Calculated properties

Ca₂Ge₂Pd₅ in P4/mmm, tetragonal by DFT-r2SCAN → volume of the conventional unit cell 161.8 Å³, number of atoms in the cell 9
cubic FeLaO₃ by PBEsol+U (remark: doubtful) → unit cell volume 59.07 Å³, number of atoms in the cell 5
Hf₄N₄Ti in I4/m, tetragonal by MACE-MPA-0 (machine-learned potential) → unit cell volume (18 atoms) 226.1 Å³, volume per atom 12.56 Å³
AuNiPd₄Sn₄ in Pm, monoclinic by r²SCAN+rVV10 → cell volume V 184.2 Å³, number of atoms in the cell 10, volume per atom 18.42 Å³
orthoenstatite-type GeMgO₃ by DFT-HSE06 → cell volume 906.4 Å³, number of formula units Z 16, volume per atom 11.33 Å³
AuBa₁₆Mo₈O₄₈Y₇ in C2/m, monoclinic by r²SCAN+U → cell volume V 2389 Å³, number of formula units Z 2
ordered GaTe₀.₅Se₀.₅ in P6₃mc, hexagonal by PET-OMat-S+D3(BJ) (machine-learned potential) → conventional cell volume 218.1 Å³, number of atoms in the cell 8
Mg₂Nb₃W₅ in Cmcm, orthorhombic by DFT-r2SCAN → unit cell volume (Z = 16) 2843 Å³
defect chalcopyrite Al₂HgS₄ by DFT-r2SCAN → cell volume V 318.6 Å³, number of formula units Z 2
CoO₃Pt in Cmmm, orthorhombic by SevenNet-l3i5 (machine-learned potential) → unit cell volume 222.9 Å³, number of atoms in the cell 20
C₂N₂Ti₃V in P4/mmm, tetragonal by SevenNet-0 (machine-learned potential) → unit cell volume (Z = 1) 76.80 Å³
O₈Si₃Ti in Cmmm, orthorhombic by DFT-PBEsol → cell volume V (24 atoms) 203.6 Å³
BaCaMn4P4 in Pm by PET-OMat-S (machine-learned potential) → volume of the unit cell 181.1 Å³, number of formula units Z 1
Bi₁₂MoO₂₈Ta₃ in P1, triclinic by DFT-r2SCAN → unit cell volume 658.7 Å³, number of atoms in the cell 44
Al₂Ga₄P₃Sb₃ in P4̄m2, tetragonal by DFT-PBE → cell volume V 302.0 Å³, number of atoms in the cell 12, volume per atom 25.16 Å³
Ta2VO6 in P42/mnm by r²SCAN+U → conventional cell volume (Z = 2) 209.0 Å³, volume per atom 11.61 Å³